Calculated properties

r2SCAN+U run on hexagonal FeF3 in #194 finished: unit cell volume (Z = 2) = 115.2 Å³
PBE run on LiHS in Ama2 finished: conventional cell volume = 192.1 Å³, number of atoms in the cell = 12
MS-PBEl run on Sr2CuO4 in I4/mmm finished: unit-cell volume = 188.6 Å³, number of atoms in the cell = 14
r2SCAN+rVV10 run on cubic RhNi7 in #225 finished: unit cell volume = 349.9 Å³, number of atoms in the cell = 32, volume per atom = 10.93 Å³